Calculated properties

The (01-12) facet of Ta4Al2C3 (space group #164) was studied in r²SCAN, where its specific surface energy equals 1.88 J/m^2.

a NbRh contact on β-Ga2O3 (001) was studied in r²SCAN, where its specific interface energy γ_i equals -0.40 J/m^2.

A vacant scandium site (Va_Sc) in scandium oxysulphide (space group #194) was studied in r²SCAN with HSE06 band edges, where its number of singly occupied orbitals in the +1 charge state equals 0.00, its number of singly occupied orbitals in the -2 charge state equals 1 and its number of singly occupied orbitals in the -3 charge state equals 0.00.

Zr3V2Ga3 (space group #193) was studied in r²SCAN, where its incompressibility equals 115 GPa.

Within HSE06, the (110) facet of Sr2PdO3 (space group #71) (Sr2PdO2 termination above O, from the bulk band edges) is found to have a valence band maximum below the vacuum level of 3.76 eV.

Within r²SCAN + SOC, hole-type charge carriers in lanthanum oxide bromide (space group #129) is found to have a S (600 K, doping 1e+18 cm⁻³) of 718 μV K⁻¹, a S (600 K, doping 1e+19 cm⁻³) of 520 μV K⁻¹, a S (600 K, doping 1e+20 cm⁻³) of 328 μV K⁻¹ and a S (600 K, doping 1e+21 cm⁻³) of 156 μV K⁻¹.

Ga4SiO8 (space group #12) (at a temperature of 300 K) was studied in r²SCAN, where its median mean free path of heat carriers equals 38 nm, its median group velocity v_g of the heat carriers equals 3.7 km s⁻¹ and its median relaxation time τ of the heat carriers equals 9.5 ps.

AlV4S8 (space group F-43m) was studied in vdW-DF3-opt2, where its net magnetization equals 0.06 μB per atom.

Within r²SCAN+rVV10 with HSE06 band edges, an orthorhombic Ca2SiO4 (100)/rhombohedral KTbS2 (10-14) heterostructure (remark: 4f levels left out) is found to have a valence band discontinuity ΔE_v (positive if higher in the film) of -1.88 eV and a conduction band discontinuity ΔE_c (positive if higher in the film) of 0.91 eV.

Sn2CSi5 (space group #35) was studied in LAK (remark: doubtful: it includes the strain energy of another functional's geometry), where its ΔH_f equals 0.41 eV per atom.

Within r²SCAN, RuCo4Al5 (space group #65) (-0.8% isotropic strain within the (001) plane) is found to have a d_max from Ru to its first coordination shell of 2.508 angstrom and a strain perpendicular to the (001) plane of 0.554 %.

Within r²SCAN, CdBeS2 (space group #122) is found to have a wavenumber shift per unit pressure of the highest-lying mode of 11.0 cm-1/GPa, a mode Grüneisen parameter γ of the highest optical phonon of 1.59, a minimum phonon Gruneisen parameter with a low-frequency cutoff of 50 cm-1 of -0.7 and an incompressibility of 76 GPa.

Sb (0001)/orthorhombic perovskite-structured LaInO3 (001) was studied in r²SCAN+rVV10 (remark: this method failed a lab check: a work of adhesion's change between two substrates), where its reversible work per unit area to separate the interface into two free surfaces equals 0.50 J/m^2, its effective work of adhesion min(W_sep, 2γ_metal) equals 0.50 J/m^2 and its wetting angle equals 49 degrees.

Within rVV10, WNbS2Se2 (space group #187) is found to have a softest optical mode frequency at q = 0 (negative if unstable) of 21.07 cm-1.

MgMnP2O7 (space group #2) was studied in r²SCAN+U, where its effective mass of electrons equals 0.59 m_e.

CsTi(C2O4)2·5H2O (space group #11) was studied in r²SCAN+U+rVV10, where its hull distance equals 39 meV per atom and its theoretical density equals 2.64 g cm⁻³.

BaSmAuTe3 (space group #63) was studied in HSE06 (remark: 4f levels left out), where its calculated minimum direct band gap equals 1.42 eV, its calculated fundamental gap including spin–orbit effects equals 0.93 eV and its calculated direct gap E_g,dir with spin-orbit coupling included equals 1.23 eV.

Within r²SCAN, CaLaAu4 (space group #119) is found to have a mean net atomic charge of Ca from Bader analysis of 1.48 e, a mean net atomic charge of La from Bader analysis of 1.70 e and a mean net atomic charge of Au from Bader analysis of -0.80 e.

Within r²SCAN, ThGeSe (space group I4/mmm) is found to have a ⟨V_Bader⟩(Th) of 21.7 Å3, a ⟨V_Bader⟩(Ge) of 23.2 Å3 and a ⟨V_Bader⟩(Se) of 27.8 Å3.

Within r²SCAN, Fe3Ni (space group #123) is found to have a net magnetization of 2.32 μB per atom.

Within r²SCAN, half-Heusler HfRhSb (at a temperature of 600 K) is found to have a cubic force at classical thermal amplitudes (% of harmonic) of 18, a percent of heat-carrying phonon scattering due to four-phonon processes of 8 and an off-diagonal contribution to lattice thermal conductivity in percent of 1.

P2Se2O9 (space group #9) was studied in r²SCAN, where its hull distance equals 36 meV per atom, its E_coh equals 4.31 eV per atom and its theoretical density equals 3.89 g cm⁻³.

Antisite arsenic on the aluminum sublattice (As_Al) in Sr3AlAs3 (space group #64) (at the allowed chemical potentials that minimize its formation energy) was studied in r²SCAN+rVV10 with HSE06 band edges, where its formation energy with the Fermi level at midgap equals 1.45 eV.

YMg2Cr3S8 (space group #166) was studied in HSE06, where its calculated minimum direct band gap equals 2.72 eV.